Simulation summary

At the DFT (r2SCAN) level, the vacancy-W pair (V_Hf–W_Hf) in HfZrO4 (space group #7) (an ordered alloy) (remark: W_Hf–v_Hf(-5) may not be converged; W_Hf–v_Hf can rearrange into a lower defect; a level of W_Hf–v_Hf may be missing) shows a metastable (-5/-6) level relative to the valence band maximum of 4.46 eV.
At the DFT (r2SCAN) level, the N-Ge pair (N_i–Ge_Al) in wurtzite AlN (remark: the host may rearrange around Ge_Al–N_i(-4); Ge_Al–N_i(-4) may not be converged) shows a metastable (-3/-4) level relative to the valence band maximum of 4.42 eV.